tetragonal barium bromide chloride (space group P4/nmm, No. 129) by an estimate of Eu²⁺'s light (r2SCAN+U ΔSCF and a learned potential's force constants, scaled to measurement) -> estimated energy of Eu²⁺'s 5d-4f emission 3.16 eV
LiGa (space group Fd-3m), -2% biaxial strain in the (001) plane by DFT-PBEsol -> lowest optical phonon at the zone centre (negative if imaginary) 175.0 cm⁻¹